Computed values

compound; space group; case; theory; r²SCAN adsorption energy E_ads of molecularly adsorbed H2 [eV]
Mg3Pd20Si6; Fm-3m; (111) surface; r²SCAN; -0.32